| Crystal | Symmetry | Method | Lowest q = 0 optical phonon frequency ν_opt (minus sign if imaginary) [cm^-1] |
|---|---|---|---|
| Al2InP3 | P6_322 | LDA | 54.09 |